Crystal; Space group; Case; Functional; Minimum of the magnetic-ion character at the VBM and at the CBM (DMFT, 0 if gapless or if the gap is set by a wide band) [%]
NiPd2Cd; #123; double counting: fixed, bands: r2scan, kelvin: 600; r2SCAN+DMFT at 600 K with a fixed double counting; 0.00